DFT results

[DFT (LDA)] CaGaSiH [P3m1]: cell volume (4 atoms) = 63.17 Å³
[DFT-HSE06] lithium yttrium tungsten oxide Li3Y3W2O12 [Ia-3d]: cell volume (160 atoms) = 1805 Å³
[DFT-PBE] L11 NiCu: cell volume (hexagonal axes) = 67.97 Å³, number of formula units Z = 3
[r2SCAN+rVV10] BaIn2Te2S2 [Cccm]: cell volume (28 atoms) = 933.2 Å³
[DFT-r2SCAN] lithium chromium vanadium selenide Li2CrVSe4 [P2/m]: cell volume (Z = 1) = 149.3 Å³, volume per atom = 18.66 Å³
[DFT-PBE] ordered CdS0.5Se0.5 [P3m1]: cell volume (4 atoms) = 111.7 Å³, volume per atom = 27.93 Å³
[MACE-MPA-0 (machine-learned potential)] ordered Si0.5Ge0.5 [P3m1]: cell volume (6 atoms) = 130.6 Å³
[DFT-PBEsol] intermetallic Ti2Ag [I4/mmm]: cell volume (Z = 2) = 99.60 Å³, volume per atom = 16.60 Å³
[SevenNet-l3i5 (machine-learned potential)] ordered Ga0.75Al0.25N [C2/m]: cell volume = 150.9 Å³, number of atoms in the cell = 16
[DFT-r2SCAN] NaLi4CuAs2 [R3m]: cell volume (hexagonal axes) = 351.1 Å³, number of atoms in the cell = 24
[DFT-r2SCAN] Ba2MgIr2Ga [Ibam]: cell volume = 606.5 Å³, number of atoms in the cell = 24
[DFT-HSE06] Hg2BeSeTe2 [P3m1]: cell volume (Z = 1) = 174.8 Å³
[PET-MAD-S 1.6 (machine-learned potential)] W2IrPt [P4/mmm]: cell volume = 60.40 Å³, number of formula units Z = 1
[DFT-r2SCAN] Co4Be3P [P4/mmm]: cell volume = 69.84 Å³, number of atoms in the cell = 8, volume per atom = 8.730 Å³
[r2SCAN+rVV10] barium gold arsenide Ba2AuAs [Fm-3m]: cell volume (16 atoms) = 496.5 Å³
[r2SCAN+rVV10] Fe2NbSb [P21/c]: cell volume (16 atoms) = 252.6 Å³
[PET-OMat-S (machine-learned potential)] AsGa3N4 [R3m]: cell volume (hexagonal axes, 24 atoms) = 308.2 Å³
[DFT-PBEsol] HgSiN2 [I-42d]: cell volume (Z = 4) = 194.3 Å³
[GFN1-xTB (tight binding)] SnSi3Ge4 [Pm]: cell volume = 193.2 Å³, number of formula units Z = 1, volume per atom = 24.15 Å³
[rVV10] SbSe2 [C2/m]: cell volume = 683.5 Å³, number of atoms in the cell = 24, volume per atom = 28.48 Å³
[DFT-r2SCAN] CdGePSb [I212121]: cell volume (16 atoms) = 428.0 Å³
[PBE+U] lithium nickel fluoride Li2NiF5 [C2/c]: cell volume (32 atoms) = 331.5 Å³, volume per atom = 10.36 Å³
[DFT-r2SCAN] intermetallic Ir6Zn [I4/mmm]: cell volume = 197.7 Å³, number of atoms in the cell = 14
[r2SCAN+rVV10] rubidium strontium niobium oxide RbSrNb2O6 [P4/mmm]: cell volume = 130.5 Å³, number of formula units Z = 1